Computed values

Ga$_{2}$AlInO$_{6}$ (Cm) by r2SCAN -> unit cell volume 223.0 Å³, number of atoms in the cell 20, volume per atom 11.15 Å³
ZrNbO4 (C2/m) by r2SCAN -> unit cell volume (Z = 4) 336.2 Å³
h-GaTe by HSE06+D3 -> unit cell volume 230.4 Å³, number of formula units Z 4, volume per atom 28.80 Å³
Ca$_{2}$PbFeCl$_{8}$ (P2/m) by r²SCAN+U+rVV10 -> unit cell volume (Z = 1) 318.7 Å³
CuAlSnF$_{7}$ (P1) by r²SCAN+rVV10 -> unit cell volume (120 atoms) 1451 Å³
La8Mg2In (C2/m) by r2SCAN -> unit cell volume 756.4 Å³, number of formula units Z 2
YLuGe$_{2}$O$_{7}$ (C2) by r2SCAN -> unit cell volume 304.9 Å³, number of formula units Z 2, volume per atom 13.86 Å³
MgCrTi$_{2}$N$_{4}$ (I-4m2) by r2SCAN -> unit cell volume 149.4 Å³, number of formula units Z 2
Ca$_{2}$RhNiGe$_{2}$ (P-4m2) by PBEsol -> unit cell volume 115.2 Å³, number of atoms in the cell 6
LaZnCd (P6$_{3}$/mmc) by HSE06 -> unit cell volume 151.7 Å³, number of atoms in the cell 6
Cs2BaS2 (R-3m) by r²SCAN+rVV10 -> unit cell volume (hexagonal axes, 15 atoms) 597.0 Å³
C$_{20}$H$_{16}$Br$_{4}$InS$_{8}$Se$_{8}$ (P-1) by r²SCAN+D4 -> unit cell volume 1851 Å³, number of formula units Z 2, volume per atom 16.24 Å³